First-principles data

[r2SCAN] X2-Y2SiO5 (space group C2/c): isochoric heat capacity (50 K) = 20.0 J/(mol K), isochoric heat capacity (100 K) = 58.4 J/(mol K), isochoric heat capacity (200 K) = 113.6 J/(mol K), isochoric heat capacity (298 K) = 143.2 J/(mol K), isochoric heat capacity (600 K) = 180.0 J/(mol K), isochoric heat capacity (1000 K) = 192.0 J/(mol K)
[r2SCAN] AgCuIn2Sn2S8 (space group Imm2, no. 44): isochoric heat capacity (50 K) = 95 J/(mol K), isochoric heat capacity (100 K) = 197 J/(mol K), isochoric heat capacity (200 K) = 291 J/(mol K), isochoric heat capacity (298 K) = 321 J/(mol K), isochoric heat capacity (600 K) = 342 J/(mol K), isochoric heat capacity (1000 K) = 346 J/(mol K)
[r²SCAN+rVV10] Mg4ZnSe5 (space group R3m): isochoric heat capacity (50 K) = 74 J/(mol K), isochoric heat capacity (100 K) = 145 J/(mol K), isochoric heat capacity (200 K) = 210 J/(mol K), isochoric heat capacity (298 K) = 230 J/(mol K), isochoric heat capacity (600 K) = 244 J/(mol K), isochoric heat capacity (1000 K) = 248 J/(mol K)
[r2SCAN] K6CdO4 (space group P6_3mc, no. 186): isochoric heat capacity (50 K) = 78 J/(mol K), isochoric heat capacity (100 K) = 166 J/(mol K), isochoric heat capacity (200 K) = 233 J/(mol K), isochoric heat capacity (298 K) = 254 J/(mol K), isochoric heat capacity (600 K) = 268 J/(mol K), isochoric heat capacity (1000 K) = 273 J/(mol K)
[r2SCAN] CuSeO4 (space group P21/m): isochoric heat capacity (50 K) = 19.8 J/(mol K), isochoric heat capacity (100 K) = 49.8 J/(mol K), isochoric heat capacity (200 K) = 88.8 J/(mol K), isochoric heat capacity (298 K) = 110.4 J/(mol K), isochoric heat capacity (600 K) = 136.2 J/(mol K), isochoric heat capacity (1000 K) = 144.0 J/(mol K)
[r²SCAN+U] CaCoTeO6 (space group C2, no. 5): isochoric heat capacity (50 K) = 18.0 J/(mol K), isochoric heat capacity (100 K) = 56.7 J/(mol K), isochoric heat capacity (200 K) = 120.6 J/(mol K), isochoric heat capacity (298 K) = 161.1 J/(mol K), isochoric heat capacity (600 K) = 204.3 J/(mol K), isochoric heat capacity (1000 K) = 216.9 J/(mol K)
[r2SCAN] Ti2CN (space group R-3m, no. 166): isochoric heat capacity (50 K) = 2.8 J/(mol K), isochoric heat capacity (100 K) = 18.4 J/(mol K), isochoric heat capacity (200 K) = 50.8 J/(mol K), isochoric heat capacity (298 K) = 70.4 J/(mol K), isochoric heat capacity (600 K) = 90.8 J/(mol K), isochoric heat capacity (1000 K) = 96.4 J/(mol K)
[r²SCAN+rVV10] Ba2OI2 (space group Ibam, no. 72): isochoric heat capacity (50 K) = 68.5 J/(mol K), isochoric heat capacity (100 K) = 95.5 J/(mol K), isochoric heat capacity (200 K) = 113.5 J/(mol K), isochoric heat capacity (298 K) = 119.0 J/(mol K), isochoric heat capacity (600 K) = 123.0 J/(mol K), isochoric heat capacity (1000 K) = 124.0 J/(mol K)
[r2SCAN] defect stannite ZnGa2Se4: isochoric heat capacity (50 K) = 56.7 J/(mol K), isochoric heat capacity (100 K) = 113.4 J/(mol K), isochoric heat capacity (200 K) = 154.0 J/(mol K), isochoric heat capacity (298 K) = 164.5 J/(mol K), isochoric heat capacity (600 K) = 172.2 J/(mol K), isochoric heat capacity (1000 K) = 173.6 J/(mol K); vs expt.: ZnGa2Se4 (phase not stated): heat capacity 166.6 J/(mol K) (300 K, smoothed values)
[r2SCAN] KIO3 (space group R3c, no. 161): isochoric heat capacity (50 K) = 38.0 J/(mol K), isochoric heat capacity (100 K) = 65.5 J/(mol K), isochoric heat capacity (200 K) = 90.0 J/(mol K), isochoric heat capacity (298 K) = 102.0 J/(mol K), isochoric heat capacity (600 K) = 117.0 J/(mol K), isochoric heat capacity (1000 K) = 121.5 J/(mol K); vs expt.: KIO3 (P1): heat capacity 106 J/(mol K) (298 K)
[r²SCAN+rVV10] β-TeO2 (space group Pbca): isochoric heat capacity (50 K) = 13.2 J/(mol K), isochoric heat capacity (100 K) = 26.4 J/(mol K), isochoric heat capacity (200 K) = 45.9 J/(mol K), isochoric heat capacity (298 K) = 57.3 J/(mol K), isochoric heat capacity (600 K) = 69.3 J/(mol K), isochoric heat capacity (1000 K) = 72.6 J/(mol K); vs expt.: TeO2 (P41212): heat capacity 15.89 cal/(mol K) (298 K)
[r2SCAN] SrGaSn (space group P6_3/mmc, no. 194): isochoric heat capacity (50 K) = 34.5 J/(mol K), isochoric heat capacity (100 K) = 58.5 J/(mol K), isochoric heat capacity (200 K) = 69.9 J/(mol K), isochoric heat capacity (298 K) = 72.6 J/(mol K), isochoric heat capacity (600 K) = 74.4 J/(mol K), isochoric heat capacity (1000 K) = 74.7 J/(mol K)
[r2SCAN] BaSb2B2O7 (space group R32, no. 155): isochoric heat capacity (50 K) = 52 J/(mol K), isochoric heat capacity (100 K) = 96 J/(mol K), isochoric heat capacity (200 K) = 156 J/(mol K), isochoric heat capacity (298 K) = 200 J/(mol K), isochoric heat capacity (600 K) = 263 J/(mol K), isochoric heat capacity (1000 K) = 284 J/(mol K)
[r2SCAN] La2P4O13 (space group C2/c, no. 15): isochoric heat capacity (50 K) = 59 J/(mol K), isochoric heat capacity (100 K) = 137 J/(mol K), isochoric heat capacity (200 K) = 241 J/(mol K), isochoric heat capacity (298 K) = 308 J/(mol K), isochoric heat capacity (600 K) = 405 J/(mol K), isochoric heat capacity (1000 K) = 445 J/(mol K)
[r²SCAN+rVV10] Ge8Se7S (space group P-1, no. 2): isochoric heat capacity (50 K) = 154 J/(mol K), isochoric heat capacity (100 K) = 282 J/(mol K), isochoric heat capacity (200 K) = 362 J/(mol K), isochoric heat capacity (298 K) = 381 J/(mol K), isochoric heat capacity (600 K) = 395 J/(mol K), isochoric heat capacity (1000 K) = 397 J/(mol K)
[r²SCAN+rVV10] Ba3LaInSe6 (space group R-3c): isochoric heat capacity (50 K) = 135 J/(mol K), isochoric heat capacity (100 K) = 221 J/(mol K), isochoric heat capacity (200 K) = 260 J/(mol K), isochoric heat capacity (298 K) = 267 J/(mol K), isochoric heat capacity (600 K) = 273 J/(mol K), isochoric heat capacity (1000 K) = 274 J/(mol K)
[r2SCAN] MnCr2Se2S2 (space group F-43m, no. 216): isochoric heat capacity (50 K) = 32.9 J/(mol K), isochoric heat capacity (100 K) = 89.6 J/(mol K), isochoric heat capacity (200 K) = 142.8 J/(mol K), isochoric heat capacity (298 K) = 158.9 J/(mol K), isochoric heat capacity (600 K) = 170.8 J/(mol K), isochoric heat capacity (1000 K) = 172.9 J/(mol K)
[r2SCAN] YAlTiO5 (space group Pbam, no. 55): isochoric heat capacity (50 K) = 11.2 J/(mol K), isochoric heat capacity (100 K) = 44.0 J/(mol K), isochoric heat capacity (200 K) = 106.4 J/(mol K), isochoric heat capacity (298 K) = 142.4 J/(mol K), isochoric heat capacity (600 K) = 181.6 J/(mol K), isochoric heat capacity (1000 K) = 192.8 J/(mol K)
[r2SCAN] Ta2Pt3S8 (space group Pbam, no. 55): isochoric heat capacity (50 K) = 68 J/(mol K), isochoric heat capacity (100 K) = 147 J/(mol K), isochoric heat capacity (200 K) = 248 J/(mol K), isochoric heat capacity (298 K) = 285 J/(mol K), isochoric heat capacity (600 K) = 313 J/(mol K), isochoric heat capacity (1000 K) = 320 J/(mol K)
[r2SCAN] Cu2BeSiSe4 (space group I-42m, no. 121): isochoric heat capacity (50 K) = 53.6 J/(mol K), isochoric heat capacity (100 K) = 109.6 J/(mol K), isochoric heat capacity (200 K) = 160.8 J/(mol K), isochoric heat capacity (298 K) = 179.2 J/(mol K), isochoric heat capacity (600 K) = 193.6 J/(mol K), isochoric heat capacity (1000 K) = 197.6 J/(mol K)
[r²SCAN+rVV10] Ba3Sr3As4P2 (space group P-62m): isochoric heat capacity (50 K) = 128 J/(mol K), isochoric heat capacity (100 K) = 224 J/(mol K), isochoric heat capacity (200 K) = 275 J/(mol K), isochoric heat capacity (298 K) = 288 J/(mol K), isochoric heat capacity (600 K) = 296 J/(mol K), isochoric heat capacity (1000 K) = 299 J/(mol K)
[r2SCAN] MgCdS2 (space group P3m1, no. 156): isochoric heat capacity (50 K) = 25.6 J/(mol K), isochoric heat capacity (100 K) = 51.6 J/(mol K), isochoric heat capacity (200 K) = 80.4 J/(mol K), isochoric heat capacity (298 K) = 90.0 J/(mol K), isochoric heat capacity (600 K) = 97.2 J/(mol K), isochoric heat capacity (1000 K) = 98.8 J/(mol K)
[r²SCAN+rVV10] Si(SO4)2 (space group C2/m, no. 12): isochoric heat capacity (50 K) = 25 J/(mol K), isochoric heat capacity (100 K) = 57 J/(mol K), isochoric heat capacity (200 K) = 118 J/(mol K), isochoric heat capacity (298 K) = 161 J/(mol K), isochoric heat capacity (600 K) = 228 J/(mol K), isochoric heat capacity (1000 K) = 255 J/(mol K)
[r2SCAN] Cu3TaSe3S (space group R3m): isochoric heat capacity (50 K) = 64.8 J/(mol K), isochoric heat capacity (100 K) = 128.0 J/(mol K), isochoric heat capacity (200 K) = 174.4 J/(mol K), isochoric heat capacity (298 K) = 187.2 J/(mol K), isochoric heat capacity (600 K) = 196.0 J/(mol K), isochoric heat capacity (1000 K) = 198.4 J/(mol K)